r²SCAN with HSE06 band edges run on triclinic SmBO3, oxygen self-interstitial (remark: further charges may be stable) finished: emission linewidth at 300 K for electron capture by the -1 charge state = 0.92 eV
r²SCAN with HSE06 band edges run on rhombohedral ordered Sr0.5Ca0.5F2 [R-3m, rhombohedral], calcium self-interstitial (remark: further charges may be stable) finished: 300 K emission peak width (FWHM) for capture of a VBM hole by the +1 charge state = 0.58 eV
r²SCAN+rVV10 with HSE06 band edges run on rock-salt SrSe [Fm-3m, cubic], strontium vacancy defect finished: emission linewidth at 300 K for electron capture by the -1 charge state = 0.36 eV
r²SCAN with HSE06 band edges run on wurtzite ZnS [P6_3mc, hexagonal], phosphorus replacing sulfur finished: emission linewidth at 300 K for electron capture by the 0 charge state = 0.28 eV
r²SCAN+rVV10 with HSE06 band edges run on tetragonal ordered CdTe0.5Se0.5 [I-42d, tetragonal], cadmium vacancy defect finished: emission linewidth at 300 K for electron capture by the -1 charge state = 0.34 eV
r²SCAN+rVV10 with HSE06 band edges run on rhombohedral ScI3 [R-3, rhombohedral], zirconium replacing scandium finished: 300 K emission peak width (FWHM) for capture of a VBM hole by the 0 charge state = 0.36 eV
r²SCAN+rVV10 with HSE06 band edges run on monoclinic GaLaTe2 [P2_1/m, monoclinic], tellurium vacancy defect, Wyckoff 2e, x = 0.72, y = 0.25, z = 0.93 finished: emission linewidth at 300 K for electron capture by the +1 charge state = 0.31 eV
r²SCAN with HSE06 band edges run on monoclinic Ag5LaBa2S6 [C2/m, monoclinic], zirconium replacing lanthanum (remark: further charges may be stable) finished: 300 K emission peak width (FWHM) for capture of a VBM hole by the 0 charge state = 0.35 eV
r²SCAN with HSE06 band edges run on monoclinic Ta2O9Te2 [P2_1/c, monoclinic], terbium replacing tellurium, Wyckoff 4e, x = 0.46, y = 0.06, z = 0.83 finished: emission linewidth at 300 K for electron capture by the 0 charge state = 0.82 eV
r²SCAN+rVV10 with HSE06 band edges run on Ba3Al3As5 [R-3c], As vacancy, site 18e at 0.63 0 0.25 (remark: further charges may be stable) finished: 300 K emission peak width (FWHM) for capture of a VBM hole by the 0 charge state = 0.37 eV
r²SCAN with HSE06 band edges run on cubic Sc2O3 [Ia-3, cubic], interstitial chromium atom (remark: further charges may be stable) finished: 300 K emission peak width (FWHM) for capture of a VBM hole by the +1 charge state = 0.56 eV
r²SCAN with HSE06 band edges run on rhombohedral Nb7TaLi8O24 [R3, rhombohedral], fluorine replacing oxygen, 9b (0.02, 0.67, 0.22) (remark: further charges may be stable) finished: 300 K emission peak width (FWHM) for capture of a VBM hole by the 0 charge state = 0.63 eV
r²SCAN with HSE06 band edges run on low cordierite Al4Mg2Si5O18, aluminum antisite on the silicon site, position 4a, x/a = 0, y/b = 0, z/c = 0.25 (remark: further charges may be stable) finished: emission linewidth at 300 K for electron capture by the 0 charge state = 0.83 eV
DD-RSH-CAM run on orthorhombic Si2CN4 [Aea2, orthorhombic], nitrogen vacancy defect, 8b (0.03, 0.09, 0.06) (remark: further charges may be stable) finished: 300 K emission peak width (FWHM) for capture of a VBM hole by the 0 charge state = 0.90 eV
r²SCAN with HSE06 band edges run on orthorhombic MgSiN2, ytterbium replacing magnesium finished: emission linewidth at 300 K for electron capture by the +1 charge state = 0.53 eV
r²SCAN with HSE06 band edges run on tetragonal ordered Sr0.8Ca0.2O [I4/m, tetragonal], lithium replacing strontium (remark: further charges may be stable) finished: emission linewidth at 300 K for electron capture by the 0 charge state = 0.57 eV
r²SCAN with HSE06 band edges run on rhombohedral MoTeO6 [R-3, rhombohedral], cobalt replacing molybdenum (remark: further charges may be stable) finished: 300 K emission peak width (FWHM) for capture of a VBM hole by the -2 charge state = 0.43 eV
r²SCAN with HSE06 band edges run on ZnAu2F8 [P21/c], Zn vacancy (remark: further charges may be stable) finished: emission linewidth at 300 K for electron capture by the -1 charge state = 0.50 eV
r²SCAN with HSE06 band edges run on monoclinic BaPdP2O8 [C2/m, monoclinic], interstitial hydrogen atom (remark: further charges may be stable) finished: 300 K emission peak width (FWHM) for capture of a VBM hole by the 0 charge state = 0.58 eV
r²SCAN with HSE06 band edges run on monoclinic In3YS6 [P2_1/m, monoclinic], indium antisite on the yttrium site finished: 300 K emission peak width (FWHM) for capture of a VBM hole by the -1 charge state = 0.32 eV
r²SCAN+rVV10 with HSE06 band edges run on orthorhombic Ag2GeTeS2 [Imm2, orthorhombic], antimony replacing germanium finished: 300 K emission peak width (FWHM) for capture of a VBM hole by the 0 charge state = 0.28 eV
r²SCAN with HSE06 band edges run on trigonal AlScTeO6 [P-31c, trigonal], cerium replacing scandium finished: 300 K emission peak width (FWHM) for capture of a VBM hole by the 0 charge state = 0.65 eV
r²SCAN with HSE06 band edges run on MgNa2Si5O12 pyroxene, terbium replacing sodium, crystallographic site 2f, (x, y, z) = (0.5, 0.46, 0.25) (remark: further charges may be stable) finished: 300 K emission peak width (FWHM) for capture of a VBM hole by the 0 charge state = 1.06 eV
r²SCAN with HSE06 band edges run on Rb2Li14Pb3O14 [Immm], Li vacancy, site 16o at 0.23 0.34 0.13 (remark: further charges may be stable) finished: emission linewidth at 300 K for electron capture by the 0 charge state = 0.65 eV